DFT results

[r²SCAN] K2InGaSn4 (space group Cc): unit cell volume = 979.8 Å³, number of atoms in the cell = 32
[r²SCAN] WOsB4 (space group P-6m2): unit cell volume = 55.38 Å³, number of atoms in the cell = 6
[r²SCAN] Ca3Th5P4 (space group R-3m): unit cell volume (hexagonal axes) = 1134 Å³, number of formula units Z = 3
[r²SCAN] Zr2Zn (space group I4/mmm): unit cell volume = 122.4 Å³, number of atoms in the cell = 6
[GGA-PBEsol] Fe8B3C (space group P422): unit-cell volume (12 atoms) = 102.5 Å³
[GGA-PBEsol] Cd3Zn2Se5 (space group I-4m2): cell volume V (20 atoms) = 515.6 Å³
[GGA-PBEsol] Rh3Tl4 (space group R-3m): unit cell volume (hexagonal axes, 21 atoms) = 407.4 Å³
[OFR2] CaPd2SiAs (space group Fmm2): cell volume = 354.1 Å³, number of formula units Z = 4, volume per atom = 17.71 Å³
[r2SCAN+rVV10] Ni5GaP (space group P4/mmm): unit cell volume (7 atoms) = 78.05 Å³
[r²SCAN] LaRu2In2C (space group P4/mmm): cell volume V (Z = 1) = 110.2 Å³, volume per atom = 18.36 Å³
[r²SCAN] CaMnO3 (calcium manganite) (space group Cmcm): volume of the unit cell = 204.8 Å³, number of atoms in the cell = 20
[r²SCAN] CaY2Ga6 (space group P6/mmm): conventional cell volume = 192.6 Å³, number of formula units Z = 1
[PET-OMat-S (machine-learned potential)] NiPtAl6 (space group P-6m2): cell volume V (Z = 1) = 124.7 Å³
[r²SCAN] Ta5Nb4 (space group Fmmm): unit cell volume (36 atoms) = 649.4 Å³
[LDA] Cd2Zn3S3Se2 (space group R3m): unit cell volume (hexagonal axes) = 656.8 Å³, number of formula units Z = 3
[r²SCAN] skutterudite CeOs4P12: unit cell volume = 529.4 Å³, number of atoms in the cell = 34, volume per atom = 15.57 Å³
[r2SCAN+U] Li3NiCo2O6 (space group C2/m): volume of the unit cell (Z = 2) = 194.9 Å³
[rev-vdW-DF2] PbSi7 (space group Cmm2): unit-cell volume (Z = 2) = 380.2 Å³
[non-SCC DFTB (tight binding)] SiO2 (silica) (space group Ama2): unit cell volume = 339.5 Å³, number of atoms in the cell = 24
[GGA-PBE] K2TiS3 (space group Cmc2_1): conventional cell volume (24 atoms) = 654.7 Å³
[GGA-PBE] ZrPbS (space group P4/nmm): volume of the conventional unit cell (6 atoms) = 136.3 Å³
[AM05] NaCuCl2 (space group P4/mmm): unit cell volume = 74.49 Å³, number of formula units Z = 1
[LDA] Sn2PtTe6 (space group P-3m1): volume of the unit cell = 244.8 Å³, number of formula units Z = 1
[r2SCAN+rVV10] HgOsBr6 (space group C2/c): unit cell volume = 973.4 Å³, number of formula units Z = 4, volume per atom = 30.42 Å³
[MACE-MPA-0 (machine-learned potential)] CuPt4 (space group I4/m): conventional cell volume (Z = 2) = 149.5 Å³, volume per atom = 14.95 Å³
[r²SCAN] Cd2Zn2S3Te (space group P3m1): cell volume = 196.3 Å³, number of formula units Z = 1
[LDA] PdGa (space group Pm-3m): unit-cell volume (2 atoms) = 28.04 Å³
[GGA-PBEsol] La4CoBi2 (space group I4/mmm): conventional cell volume (14 atoms) = 432.0 Å³, volume per atom = 30.86 Å³
[PET-OMAD-S (machine-learned potential)] Na4OBr2 (space group I4/mmm): cell volume V (Z = 2) = 300.9 Å³
[r²SCAN] Fe3Pd2CuSb3 (space group Cmme): cell volume V (Z = 4) = 601.6 Å³, volume per atom = 16.71 Å³
[r2SCAN+rVV10] Tl2PrYSe4 (space group P2/m): unit cell volume = 237.8 Å³, number of atoms in the cell = 8
[r2SCANh] AgCuZnSiTe4 (space group Pc): cell volume = 450.1 Å³, number of formula units Z = 2